Simulation summary

1. antifluorite Li2S (Fm-3m): DFT (LDA) calculated Eg 3.15 eV